First-principles data

We ran r2SCAN on Sr₃Ca₂Pd₂ [C2/m, No. 12] and found that its ρ × λ (worst axis) is 60.0 ×10⁻¹⁶ Ω m².
When Mg4In2Ga [Immm] is calculated with r2SCAN, the ρ × λ (worst axis) is 38.9 ×10⁻¹⁶ Ω m².
When La₄RuSb [P2₁/m, No. 11] is calculated with r2SCAN, the ρ × λ (worst axis) is 44.8 ×10⁻¹⁶ Ω m² and the transport spin polarization is 9 %.
When Ba4AlSn3 [Pmm2] is calculated with r2SCAN, the ρ × λ (worst axis) is 702 ×10⁻¹⁶ Ω m² and the transport spin polarization is 5 %.
We ran r2SCAN on FeCoRh [I4mm, No. 107] and found that its ρ × λ (worst axis) is 12.1 ×10⁻¹⁶ Ω m² and its transport spin polarization is 54 %.
We ran r2SCAN on TiPdSb [P6̄2m, No. 189] and found that its ρ × λ (worst axis) is 155 ×10⁻¹⁶ Ω m².
When ZrPd₅Sn [P4/mmm, No. 123] is calculated with r2SCAN, the ρ × λ (worst axis) is 35.8 ×10⁻¹⁶ Ω m².
When PrMn₂Si₂ [I4/mmm, No. 139] is calculated with r2SCAN, the ρ × λ (worst axis) is 25.9 ×10⁻¹⁶ Ω m².